Computed values

compound & space group & functional & result \\
\hline
Sr$_{2}$Pt$_{3}$AgSb$_{4}$ & P$\bar{4}$m2, no. 115 & DFT (r2SCAN) & bare Drude plasma energy 4.05 eV; smallest principal value of unscreened ħω_p 3.24 eV; energy of the lowest plasmon mode 13.50 eV; quasi-static Q$_{LSPR}$ (−ε$_{1}$/ε$_{2}$) at 633 nm 0.39; total solar absorptance of an opaque surface 44 %; visible light transmittance of a 10 nm film 47 % \\
Chevrel-phase SrMo$_{6}$S$_{8}$ & - & DFT (r2SCAN) & bare Drude plasma energy 0.97 eV; smallest principal value of unscreened ħω_p 0.88 eV; energy of the lowest plasmon mode 20.11 eV; total solar absorptance of an opaque surface 64 %; visible light transmittance of a 10 nm film 30 %; spectral width of the hyperbolic regime 0.00 eV \\
MoPd$_{9}$Zn$_{2}$ & P4/mmm, no. 123 & DFT (r2SCAN) & bare Drude plasma energy 3.27 eV; smallest principal value of unscreened ħω_p 2.14 eV; quasi-static Q$_{LSPR}$ (−ε$_{1}$/ε$_{2}$) at 633 nm 0.39; total solar absorptance of an opaque surface 33 %; visible light transmittance of a 10 nm film 16 %; spectral width of the hyperbolic regime 0.00 eV \\
Ta$_{5}$VRh$_{2}$ & P$\bar{4}$m2, no. 115 & DFT (r2SCAN) & bare Drude plasma energy 3.60 eV; smallest principal value of unscreened ħω_p 3.53 eV; energy of the lowest plasmon mode 22.95 eV; quasi-static Q$_{LSPR}$ (−ε$_{1}$/ε$_{2}$) at 633 nm 0.05; total solar absorptance of an opaque surface 34 %; visible light transmittance of a 10 nm film 10 % \\
Nb$_{14}$PtSn & Cmmm, no. 65 & DFT (r2SCAN) & bare Drude plasma energy 4.38 eV; smallest principal value of unscreened ħω_p 3.59 eV; energy of the lowest plasmon mode 20.41 eV; quasi-static Q$_{LSPR}$ (−ε$_{1}$/ε$_{2}$) at 633 nm 0.32; total solar absorptance of an opaque surface 33 %; visible light transmittance of a 10 nm film 19 % \\
Mg$_{4}$PdGa$_{3}$ & Pmm2, no. 25 & DFT (r2SCAN) & bare Drude plasma energy 5.98 eV; smallest principal value of unscreened ħω_p 3.63 eV; energy of the lowest plasmon mode 12.92 eV; quasi-static Q$_{LSPR}$ (−ε$_{1}$/ε$_{2}$) at 633 nm 0.54; total solar absorptance of an opaque surface 26 %; visible light transmittance of a 10 nm film 16 % \\
ZrPt5Zn4 & P4/mmm & DFT (r2SCAN) & bare Drude plasma energy 5.43 eV; smallest principal value of unscreened ħω_p 4.61 eV; energy of the lowest plasmon mode 19.01 eV; quasi-static Q$_{LSPR}$ (−ε$_{1}$/ε$_{2}$) at 633 nm 0.52; total solar absorptance of an opaque surface 36 %; visible light transmittance of a 10 nm film 29 % \\
Sc2ZrGa9 & P4/mmm & DFT (r2SCAN) & bare Drude plasma energy 6.32 eV; smallest principal value of unscreened ħω_p 6.26 eV; energy of the lowest plasmon mode 14.80 eV; quasi-static Q$_{LSPR}$ (−ε$_{1}$/ε$_{2}$) at 633 nm 0.10; total solar absorptance of an opaque surface 32 %; visible light transmittance of a 10 nm film 13 % \\
Sc$_{2}$PdZn & P4/mmm, no. 123 & DFT (r2SCAN) & bare Drude plasma energy 4.93 eV; smallest principal value of unscreened ħω_p 4.57 eV; energy of the lowest plasmon mode 12.55 eV; quasi-static Q$_{LSPR}$ (−ε$_{1}$/ε$_{2}$) at 633 nm 0.55; total solar absorptance of an opaque surface 42 %; visible light transmittance of a 10 nm film 47 % \\
Co$_{3}$Ge & Pm$\bar{3}$m, no. 221 & DFT (r2SCAN) & bare Drude plasma energy 6.00 eV; energy of the lowest plasmon mode 18.59 eV; quasi-static Q$_{LSPR}$ (−ε$_{1}$/ε$_{2}$) at 633 nm 0.27; total solar absorptance of an opaque surface 37 %; visible light transmittance of a 10 nm film 25 %; average interband ε₂ between 800 and 2500 nm 27 \\
YbPdAl$_{2}$ & Cmcm, no. 63 & DFT (r2SCAN) & bare Drude plasma energy 4.12 eV; smallest principal value of unscreened ħω_p 3.90 eV; energy of the lowest plasmon mode 14.87 eV; quasi-static Q$_{LSPR}$ (−ε$_{1}$/ε$_{2}$) at 633 nm 0.29; total solar absorptance of an opaque surface 38 %; visible light transmittance of a 10 nm film 30 % \\
Sc$_{3}$BiPO & P2$_{1}$/m, no. 11 & DFT (r2SCAN) & bare Drude plasma energy 2.05 eV; smallest principal value of unscreened ħω_p 1.41 eV; energy of the lowest plasmon mode 15.25 eV; total solar absorptance of an opaque surface 62 %; visible light transmittance of a 10 nm film 35 %; spectral width of the hyperbolic regime 0.00 eV \\
TmRh2Ge2 & #139 & DFT (r2SCAN) & bare Drude plasma energy 4.20 eV; smallest principal value of unscreened ħω_p 3.53 eV; energy of the lowest plasmon mode 15.46 eV; quasi-static Q$_{LSPR}$ (−ε$_{1}$/ε$_{2}$) at 633 nm 0.05; total solar absorptance of an opaque surface 44 %; visible light transmittance of a 10 nm film 29 % \\
Mg$_{2}$Rh$_{2}$P & P4/mbm, no. 127 & DFT (r2SCAN) & bare Drude plasma energy 4.48 eV; smallest principal value of unscreened ħω_p 3.86 eV; energy of the lowest plasmon mode 13.74 eV; total solar absorptance of an opaque surface 46 %; visible light transmittance of a 10 nm film 27 %; spectral width of the hyperbolic regime 0.00 eV \\
Ca$_{3}$RuGa$_{3}$Ge$_{2}$ & P$\bar{6}$2m, no. 189 & DFT (r2SCAN) & bare Drude plasma energy 3.44 eV; smallest principal value of unscreened ħω_p 2.68 eV; energy of the lowest plasmon mode 14.06 eV; total solar absorptance of an opaque surface 48 %; visible light transmittance of a 10 nm film 23 %; spectral width of the hyperbolic regime 0.00 eV \\
BaPdGaAl & R3m & DFT (r2SCAN) & bare Drude plasma energy 4.59 eV; smallest principal value of unscreened ħω_p 2.53 eV; energy of the lowest plasmon mode 11.00 eV; quasi-static Q$_{LSPR}$ (−ε$_{1}$/ε$_{2}$) at 633 nm 0.47; total solar absorptance of an opaque surface 45 % \\
Mg$_{3}$Au$_{2}$Ga$_{4}$ & C2/m, no. 12 & DFT (r2SCAN) & bare Drude plasma energy 5.87 eV; smallest principal value of unscreened ħω_p 5.41 eV; energy of the lowest plasmon mode 13.15 eV; quasi-static Q$_{LSPR}$ (−ε$_{1}$/ε$_{2}$) at 633 nm 0.35; total solar absorptance of an opaque surface 29 %; visible light transmittance of a 10 nm film 15 % \\
Li$_{7}$Sn$_{2}$ & Cmmm, no. 65 & DFT (r2SCAN) & bare Drude plasma energy 2.49 eV; smallest principal value of unscreened ħω_p 1.24 eV; energy of the lowest plasmon mode 11.79 eV; total solar absorptance of an opaque surface 52 %; visible light transmittance of a 10 nm film 23 %; spectral width of the hyperbolic regime 0.38 eV \\
Y$_{2}$CuGa$_{2}$Ge & P$\bar{6}$m2, no. 187 & DFT (r2SCAN) & bare Drude plasma energy 3.72 eV; smallest principal value of unscreened ħω_p 2.26 eV; energy of the lowest plasmon mode 14.40 eV; total solar absorptance of an opaque surface 50 %; visible light transmittance of a 10 nm film 36 %; spectral width of the hyperbolic regime 0.00 eV \\
Y$_{5}$Zn$_{4}$Ga & P4/mmm, no. 123 & DFT (r2SCAN) & bare Drude plasma energy 3.69 eV; smallest principal value of unscreened ħω_p 3.04 eV; energy of the lowest plasmon mode 12.96 eV; total solar absorptance of an opaque surface 46 %; visible light transmittance of a 10 nm film 24 %; spectral width of the hyperbolic regime 0.00 eV \\
DyPdAl & Pnma, no. 62 & DFT (r2SCAN) & bare Drude plasma energy 3.57 eV; smallest principal value of unscreened ħω_p 2.84 eV; energy of the lowest plasmon mode 14.32 eV; quasi-static Q$_{LSPR}$ (−ε$_{1}$/ε$_{2}$) at 633 nm 0.18; total solar absorptance of an opaque surface 40 %; visible light transmittance of a 10 nm film 25 % \\
Sc$_{4}$CuAgGa$_{2}$ & R$\bar{3}$m, no. 166 & DFT (r2SCAN) & bare Drude plasma energy 3.36 eV; energy of the lowest plasmon mode 13.29 eV; total solar absorptance of an opaque surface 50 %; visible light transmittance of a 10 nm film 31 %; spectral width of the hyperbolic regime 0.00 eV; average interband ε₂ between 800 and 2500 nm 26 \\
YMgRh4 & F-43m & DFT (r2SCAN) & bare Drude plasma energy 4.55 eV; energy of the lowest plasmon mode 9.57 eV; quasi-static Q$_{LSPR}$ (−ε$_{1}$/ε$_{2}$) at 633 nm 0.50; total solar absorptance of an opaque surface 30 %; visible light transmittance of a 10 nm film 20 %; average interband ε₂ between 800 and 2500 nm 61 \\
Ba$_{6}$Zn$_{5}$Ga & Cmmm, no. 65 & DFT (r2SCAN) & bare Drude plasma energy 3.68 eV; smallest principal value of unscreened ħω_p 3.34 eV; energy of the lowest plasmon mode 3.58 eV; spectral width of the transmission window above the plasmon 0.00 eV; quasi-static Q$_{LSPR}$ (−ε$_{1}$/ε$_{2}$) at 633 nm 0.43; total solar absorptance of an opaque surface 35 % \\